Computed values

- Sc6PSe3S2 (space group C2/m): r²SCAN mean Bader atomic volume of scandium 11.1 Å³, mean Bader atomic volume of phosphorus 27.0 Å³, mean Bader atomic volume of selenium 29.0 Å³, mean Bader atomic volume of sulfur 25.3 Å³
- Sr6SnGe2 (space group Immm): r²SCAN D(EF) 0.18 per eV per atom
- Sc2CuGa8 (space group P4/mmm), (112) surface: r²SCAN+rVV10 E_vac − EF 4.30 eV
- Cs2UAs2O9 (space group Pmmn): r²SCAN n(Cs 5p) per atom summed over filled states 6.0, barycentre of the filled part of the Cs 5p band referenced to the valence band edge Ev -5.57 eV, n(U 6d) per atom summed over filled states 1.7, barycentre of the filled part of the U 6d band referenced to the valence band edge Ev -2.99 eV, n(U 5f) per atom summed over filled states 2.6, barycentre of the filled part of the U 5f band referenced to the valence band edge Ev -1.44 eV